Computed values

According to r²SCAN+rVV10, Zr2AsSe2 (space group R-3m) has an incompressibility of 48 GPa.
According to DFT (r2SCAN), LaY2RhAl3Si2 (space group Amm2) has an incompressibility of 95 GPa.
According to DFT (r2SCAN), Ca2Zn3InGa4 (space group P-4m2) has a mean Ca Bader volume of 14.7 Å³, a mean Zn Bader volume of 19.0 Å³, a mean In Bader volume of 23.3 Å³ and a mean Ga Bader volume of 22.0 Å³.
At the DFT (r2SCAN) level, Ca3Rh4P4 (space group Immm) shows a plasma frequency of 2.87 eV, a √⟨v_F²⟩ of 3.75 ×10⁵ m/s, an interconnect figure of merit ρλ of 24.3 ×10⁻¹⁶ Ω m², a smallest intraband plasma frequency of 2.30 eV, a max. plasma freq. of 3.35 eV and a ρ × λ (best axis) of 18.1 ×10⁻¹⁶ Ω m².
According to r²SCAN+rVV10, AgInZrTe4 (space group C2/m) has a density ρ of 6.24 g/cm³, a signed distance to the hull of all other phases (positive above) of 70 meV atom⁻¹ and a cohesive energy of the solid of 3.69 eV per atom.
At the r²SCAN+rVV10 level, 86.4ZrO2–13.6Ta2O5 glass (mol%) (remark: a learned potential made the glass; this method failed its lab check; its conductivities tend to be low) shows a vibrational thermal conductivity at 600 K in the Allen–Feldman model of 1.11 W/(m·K).
According to r²SCAN+rVV10 shifted to the HSE06 gap, KLiCeBr6 (space group P-31c) has a calculated absorption onset relative to the band gap of 0.15 eV, a lowest photon energy with direct absorption coefficient α_dir ≥ 10 μm⁻¹ of 2.86 eV, an α_dir(589 nm) of 0.00 per μm and a photovoltaic efficiency limit of a 0.5 μm film from direct optical transitions of 7.2 %.
Experimentally, HfO2 (phase not stated) has a surface electron affinity of 2.5 eV. According to r²SCAN+D3(BJ), monoclinic HfO2 (110) (space group P21/c) (7.2 Å thin film) has a surface electron affinity of 1.8 eV.
At the DFT (r2SCAN) level, Ti3PtO (space group Cmcm) shows an imaginary part of the interband dielectric function at 0.5 eV of 76, an imaginary part of the interband dielectric function at 0.75 eV of 57, an imaginary part of the interband dielectric function at 1 eV of 38, an imaginary part of the interband dielectric function at 1.25 eV of 34, an imaginary part of the interband dielectric function at 1.5 eV of 32 and an imaginary part of the interband dielectric function at 2 eV of 24.
At the SCAN level, HfSn3S3Se5 (space group P3m1) (remark: doubtful: it includes the strain energy of another functional's geometry) shows a formation energy per atom of -0.7 eV per atom.
According to r²SCAN shifted to the HSE06 gap, La2InO2 (space group I4/mmm) has a RI at 589 nm (polarization ⊥ c) of 1.95 and a c-axis refractive index at 589 nm of 3.15.
At the DFT (r2SCAN) level, quaternary Heusler MnFeCoGa (space group F-43m) shows an unscreened intraband plasma energy of 2.09 eV, a lowest bulk plasmon energy of 15.78 eV, an αs (opaque sample) of 44 %, a visible light transmittance of a 10 nm film of 17 % and an average interband dielectric loss factor ε″ over the 800–2500 nm band of 37.
At the r²SCAN shifted to the HSE06 gap level, Rb2InNpO6 (space group Fm-3m) shows a lowest photon energy with direct absorption coefficient α_dir ≥ 10 μm⁻¹ of 3.78 eV, an α_dir(589 nm) of 0.00 per μm and a photovoltaic efficiency limit of a 0.5 μm film from direct optical transitions of 1.7 %.
At the DFT (r2SCAN) level, La2MgPd5 (space group I4mm) shows a plasma frequency of 3.05 eV, a √⟨v_F²⟩ of 4.10 ×10⁵ m/s, an interconnect figure of merit ρλ of 25.2 ×10⁻¹⁶ Ω m², a smallest intraband plasma frequency of 2.84 eV, a max. plasma freq. of 3.15 eV and a ρ × λ (best axis) of 23.3 ×10⁻¹⁶ Ω m².
At the DFT (r2SCAN) level, La6RuPdPt2 (space group R3) shows a La 5d PDOS at EF (states/eV/La atom) of 0.84, a La 4f PDOS at EF (states/eV/La atom) of 0.086, a Ru 4d PDOS at EF (states/eV/Ru atom) of 0.24, a Pd 4d PDOS at EF (states/eV/Pd atom) of 0.11 and a Pt 5d PDOS at EF (states/eV/Pt atom) of 0.11.
According to DFT (r2SCAN), MgCuAu4Zn2 (space group R-3m) has a Cu 3d orbital occupancy per atom of 9.8, a centroid of the occupied Cu 3d PDOS (EF = 0) of -2.61 eV, an Au 5d orbital occupancy per atom of 9.8, a centroid of the occupied Au 5d PDOS (EF = 0) of -5.06 eV, a Zn 3d orbital occupancy per atom of 10 and a centroid of the occupied Zn 3d PDOS (EF = 0) of -7.82 eV.
According to r²SCAN+rVV10, In11Se89 glass (remark: a learned potential made the glass) has a cv (harmonic, 500 K) of 0.296 kJ/(kg K) and a cv (harmonic, 600 K) of 0.297 kJ/(kg K).
At the DFT (r2SCAN) level, BaIr2Sb2 (space group P21/m) shows an imaginary part of the interband dielectric function at 0.5 eV of 58, an imaginary part of the interband dielectric function at 0.75 eV of 42, an imaginary part of the interband dielectric function at 1 eV of 32, an imaginary part of the interband dielectric function at 1.25 eV of 25, an imaginary part of the interband dielectric function at 1.5 eV of 22 and an imaginary part of the interband dielectric function at 2 eV of 13.
At the hybrid DFT (HSE06) level, Y3InO6 (10-11) (space group R-3) (terminated by a half-occupied layer of In over YO, from the bulk band edges) shows a surface electron affinity of 1.3 eV.
At the hybrid DFT (HSE06) level, GaAl2PAs2 (space group I-4m2) (+3.6% biaxial (001) strain at constant perpendicular cell length) shows a calculated bandgap of 1.8 eV.
At the DFT (r2SCAN) level, La3Rh2Pd2Ge4 (space group Immm) shows a principal component of the electric field gradient at the rhodium site of -0.58 ×10²¹ V/m², a Rh quadrupolar asymmetry parameter ηQ of 0.04, a principal component of the electric field gradient at the palladium site of 18.2 ×10²¹ V/m², a Pd quadrupolar asymmetry parameter ηQ of 0.24, a Pd quadrupolar coupling magnitude of 291 MHz and a highest pure quadrupole resonance frequency of palladium of 86.2 MHz.
At the WC level, SiSn (space group F-43m) shows a theoretical Vickers hardness (Hv, empirical model) of 5.777 GPa, a polycrystalline longitudinal sound velocity of 4.998 km/s, a transverse wave speed cT in a polycrystalline solid of 2.907 km/s and an elastic-constant Debye temperature TD of 320.4 K.
At the r²SCAN+rVV10 level, NaSr2SbBr8 (space group P2/m) shows an electron effective mass along [101] of 0.34 mₑ and an electron effective mass along a direction 2° from [10−1] of 6.2 mₑ.
According to WC, Zn2Y2Cu2As3P (space group Cm) has a calculated bandgap of 0.0 eV.